Calculated properties

LaIrAuAl5 (space group #44)
functional: DFT (r2SCAN)
reflectance (λ = 450 nm): 56 %
reflectance (λ = 550 nm): 57 %
reflectance (λ = 633 nm): 56 %
reflectance (λ = 650 nm): 56 %

NaSrSCl (space group #160)
functional: PET-OMat-S (machine-learned potential)
bulk modulus B0: 25 GPa